- BaBe₂As₂ in #139: r2SCAN electron DOS mass mde 0.73 m₀, effective density of states in the conduction band at 300 K 1.6e+19 cm⁻³, energy separation between the two lowest conduction bands 0.31 eV, hole mass 0.34 m₀, valence-band density-of-states effective mass 0.82 m₀, 300 K effective density of valence-band states NV 1.9e+19 cm⁻³
- Mg₂Be₃(PO₄)₃(OH)·6H₂O in #173: r2SCAN electron DOS mass mde 0.51 m₀, effective density of states in the conduction band at 300 K 9.2e+18 cm⁻³, energy separation between the two lowest conduction bands 1.88 eV, hole mass 26 m₀, valence-band density-of-states effective mass 12 m₀, 300 K effective density of valence-band states NV 9.9e+20 cm⁻³
- Rb₂PbCr₂O₈ in #166: r2SCAN electron DOS mass mde 5.5 m₀, effective density of states in the conduction band at 300 K 3.3e+20 cm⁻³, energy separation between the two lowest conduction bands 0.00 eV, hole mass 6.4 m₀, valence-band density-of-states effective mass 14 m₀, 300 K effective density of valence-band states NV 1.3e+21 cm⁻³
- Cs₃ClF₆ in #71: r2SCAN electron DOS mass mde 10 m₀, effective density of states in the conduction band at 300 K 7.9e+20 cm⁻³, energy separation between the two lowest conduction bands 0.04 eV, hole mass 16 m₀, valence-band density-of-states effective mass 18 m₀, 300 K effective density of valence-band states NV 1.9e+21 cm⁻³